{"compound": "NaSr2AsO4", "space_group": "#31", "method": "DFT (r2SCAN)", "G [GPa]": 39, "E-modulus [GPa]": 98}
{"compound": "Ca5Au12Al2", "space_group": "#12", "method": "DFT (r2SCAN)", "plasma frequency ωp [eV]": 3.24, "root mean square (RMS) electron velocity on the Fermi surface [×10⁵ m/s]": 4.90, "ρ·λ [×10⁻¹⁶ Ω m²]": 24.6, "minimum plasma energy ħω_p [eV]": 2.25, "maximum plasma energy ħω_p [eV]": 4.16, "resistivity–mean free path product along the best axis [×10⁻¹⁶ Ω m²]": 16.0}